First-principles data

DFT-PBE gives GaAuS3 (Cc) a volume of the unit cell (Z = 4) of 446.6 Å³.
r2SCAN+U gives Mn2ScSbO6 (P1) a unit cell volume of 244.2 Å³ and a number of formula units Z of 2.
DFT (r2SCAN) predicts that K3Ag2AuAs2 (P21/m) has a cell volume V of 442.0 Å³ and a number of atoms in the cell of 16.
DFT (r2SCAN) predicts that CdZn2S2Se (C222) has a unit cell volume (Z = 2) of 242.7 Å³ and a volume per atom of 20.22 Å³.
DFT-PBE gives La4NiOS6 (P63mc) a volume of the conventional unit cell of 526.8 Å³ and a number of formula units Z of 2.
DFT (r2SCAN) gives WB4 (P63/mmc) a volume of the unit cell of 82.72 Å³ and a number of atoms in the cell of 10.
optB86b-vdW predicts that FeB-type LaSi (Pnma) has a unit cell volume of 202.0 Å³, a number of formula units Z of 4 and a volume per atom of 25.25 Å³.
DFT-PBEsol gives VRh3 (P63/mmc) a unit cell volume of 105.7 Å³ and a number of atoms in the cell of 8.
DFT (r2SCAN) predicts that CdZnS2 (P-4m2) has a unit cell volume (4 atoms) of 89.25 Å³ and a volume per atom of 22.31 Å³.
SevenNet-l3i5 (machine-learned potential) gives NbMoAl2 (P4mm) a cell volume of 64.31 Å³ and a number of formula units Z of 1.
DFT-PBE predicts that HfZrO4 (P21/c) has a cell volume V of 155.1 Å³, a number of atoms in the cell of 12 and a volume per atom of 12.93 Å³.
HISS predicts that Ba2Pd4Sn3Bi (P-4m2) has a cell volume V (Z = 1) of 249.6 Å³.
PET-OMAD-S (machine-learned potential) predicts that PtSn (P213) has a volume of the conventional unit cell (Z = 4) of 153.1 Å³.
r2SCAN+U gives Ag2PbNpBr8 (P-1) a conventional cell volume (Z = 1) of 405.8 Å³.
DFT-PBEsol predicts that CsKGe2Cl6 (P4/mmm) has a unit-cell volume of 278.7 Å³, a number of atoms in the cell of 10 and a volume per atom of 27.87 Å³.
DFT-PBE predicts that TaC (P63/mmc) has a unit cell volume of 52.28 Å³, a number of formula units Z of 2 and a volume per atom of 13.07 Å³.